[G0W0@HSE06] MnTiO₃-I, start: HSE06: Eg (G0W0/HSE06) = 4.19 eV, G0W0/HSE06 lowest spin-allowed direct bandgap = 4.25 eV, CBM exchange splitting (G0W0, HSE06 starting point) = 0.00 eV, VBM spin splitting (G0W0, HSE06 starting point) = 0.00 eV